Computed values

Crystal; Symmetry; System; Method; Result
orthorhombic Sr4TaVO8; Cmmm, No. 65; -; r²SCAN+U; net magnetic moment 0.0 μB/atom
HfZnIn; P-6m2; -; r2SCAN meta-GGA; "wavelength (dip in reflectance) 480 nm; reflectance (dip in reflectance) 45 %"
Mg2Ni2Ga; C2/c; -; r2SCAN meta-GGA; "root-mean-square Fermi velocity 5.29 10⁵ m/s; plasma frequency along a 3.19 eV; plasma frequency along b 3.12 eV; plasma frequency along c 5.23 eV"
monoclinic GaAlTe3; Cc, No. 9; Mg_{Al}, Δμ at the growth limit of lowest defect ΔH_f; r²SCAN+rVV10 with HSE06 band edges; formation energy with Fermi level in mid gap 0.39 eV